1. AuLaO3Sr in No. 63, electron transport: r²SCAN+SOC Seebeck coefficient at 900 K (doping 1e+18 per cm³) -690 μV/K, Seebeck coefficient at 900 K (doping 1e+19 per cm³) -492 μV/K, Seebeck coefficient at 900 K (doping 1e+20 per cm³) -293 μV/K, Seebeck coefficient at 900 K (doping 1e+21 per cm³) -99 μV/K
2. CaCl4Cs2 in No. 139: r²SCAN+rVV10 electron effective mass 0.45 m_e
3. BN in F-43m: r²SCAN shear modulus 403 GPa, Young's modulus 901 GPa [experimental value: shear modulus = 405 GPa (cubic, polycrystal, 298 K, binderless sintered, grain size 2-12 um), Young's modulus = 860 GPa (cubic)]
4. Ca3Ge2As4 in P21/c, holes: HSE Seebeck coefficient at 600 K (doping 1e+18 per cm³) 511 μV/K, Seebeck coefficient at 600 K (doping 1e+19 per cm³) 315 μV/K, Seebeck coefficient at 600 K (doping 1e+20 per cm³) 142 μV/K, Seebeck coefficient at 600 K (doping 1e+21 per cm³) 71 μV/K
5. Cu5Ni3 in No. 99: PET-OMat-S (machine-learned potential) (remark: without LO-TO splitting) highest zone-center phonon 272 cm-1
6. Fe2Ir in C2/m: PET-OMat-S (machine-learned potential) lowest optical phonon at the zone centre (negative if imaginary) 76.04 cm⁻¹
7. NaAg2SeCl8 in P2/m: r²SCAN+rVV10 electron mass (along b) 2.8 m_e, electron mass (at 10° from [101]) 15 m_e
8. In0.8125Ga0.1875P/In0.625Ga0.375As on InP(001): HSE06+SOC electron barrier from the first layer into the second -0.431 eV, hole barrier from the first layer into the second -0.402 eV, computed first layer's gap 1.368 eV, computed second layer's gap 0.536 eV
9. Ba2HfTaO6 in Fm-3m: r²SCAN bulk modulus 183 GPa
10. In3MgSr2 in No. 8: MACE-MPA-0 (machine-learned potential) formation energy -0.4 eV/atom
11. CuNb13O33 in C2/m, Nb vacancy, site 4i at 0.14 0 0.97: r²SCAN with HSE06 band edges (remark: By its imaginary polar vibration the perfect crystal would distort at 0 K, and these numbers are for the undistorted form) unpaired electrons (charge 0) 1, unpaired electrons (charge -1) 2, unpaired electrons (charge -3) 0.00, unpaired electrons (charge -4) 1, unpaired electrons (charge -5) 0.00
12. lautite (AsCuS), hole carriers: HSE06+SOC highest power factor over relaxation time (with a coefficient of at least 100 microvolt per K, 300 K) 4.5 ×10¹⁰ W/(m K² s), highest power factor over relaxation time (with a coefficient of at least 100 microvolt per K, 600 K) 29 ×10¹⁰ W/(m K² s)
13. Ga12PdY4 in No. 229: r²SCAN shear modulus 58.7 GPa, Young's modulus 144 GPa, Poisson ratio 0.22, density 6.83 g/cm³, hydrostatic bulk modulus 86.4 GPa, universal anisotropy index 0.00
14. Ti2IrPd2PtAl2 in P-4m2: r²SCAN plasma frequency 3.78 eV, rms Fermi velocity 3.32 ×10⁵ m/s, resistivity times mean free path 11.9 ×10⁻¹⁶ Ω m², lowest plasma frequency 3.48 eV, highest plasma frequency 3.91 eV, resistivity times mean free path along best axis 11.4 ×10⁻¹⁶ Ω m²
15. In3AlF6 in Fmmm, electrons: r²SCAN+SOC Seebeck coefficient at 900 K (doping 1e+18 per cm³) -686 μV/K, Seebeck coefficient at 900 K (doping 1e+19 per cm³) -494 μV/K, Seebeck coefficient at 900 K (doping 1e+20 per cm³) -297 μV/K, Seebeck coefficient at 900 K (doping 1e+21 per cm³) -110 μV/K
16. CuHg2O6Te in No. 12: r²SCAN volume 12 Å³/atom
17. Hf2S4V in No. 12: r²SCAN field gradient Vzz (Hf) -11.2 ×10²¹ V/m², field gradient's asymmetry (Hf) 0.04, quadrupole coupling size (Hf) 909 MHz, highest NQR line (Hf) 195 MHz, field gradient Vzz (V) 1.80 ×10²¹ V/m², field gradient's asymmetry (V) 0.90
18. Fe14CoPb in Cmmm: optPBE-vdW magnetic moment 2.1 μB/atom
19. Co2Fe12O24Zn3 in No. 44: r²SCAN+U formation energy -1.6 eV/atom
20. N4Nb3Sc in No. 221: r²SCAN formation energy -1.4 eV/atom
21. W2B/CdTe(001) interface: r²SCAN with HSE06 band edges (remark: this method failed its lab check) electron barrier 0.25 eV, hole barrier 0.99 eV
22. CuAu-ordered copper aluminium diselenide in No. 115, uniaxial strain ∥ [110]: +0.8%: r²SCAN+D3(BJ) energy relative to the unstrained cell 0.157 meV/atom, uniaxial stress, positive in tension 0.297 GPa
23. Al2CoFeMn2Pt2 in No. 115: AM05 magnetic moment 1.1 μB/atom
24. MoRu2Ti in No. 123: AM05 computed band gap 0.0 eV
25. La2Au3Zn4Al in P-4m2: r²SCAN permittivity at 633 nm (ε1) -7.1, permittivity at 633 nm (ε2) 13
26. AgAlHfNi in No. 186: HSE12s density of states within about 0.2 eV of the Fermi level 0.463 states/eV per atom
27. SrCuSF in P4/nmm: r²SCAN rms displacement at 298 K (Sr, c) 0.090 Å, rms displacement at 298 K (Sr, perpendicular to c) 0.086 Å, rms displacement at 298 K (Cu, c) 0.129 Å, rms displacement at 298 K (Cu, perpendicular to c) 0.149 Å, rms displacement at 298 K (S, c) 0.098 Å, rms displacement at 298 K (S, perpendicular to c) 0.092 Å
28. Fe4KO12P3 in No. 14: r²SCAN+U electron mass (along b) 14 m_e, electron mass (at 6° from a) 18 m_e
29. InGaO2 in Ima2: HSEsol volume 14 Å³/atom
30. rock-salt nickel(II) oxide: r²SCAN+U magnetisation 0.00 T, lead of parallel spins over the best other order -110 meV per magnetic atom
31. BePt4Si3Th2 in No. 115: r²SCAN absorption of a small sphere in water (400 to 700 nm) 16 μm²/μm³, absorption of a small sphere in water (700 to 1350 nm) 7.1 μm²/μm³
32. B5CuO10Tm in No. 72: r²SCAN (remark: 4f levels left out) energy above hull 22 meV/atom, density 4.50 g/cm³, net moment without 4f moments 1 μB per formula unit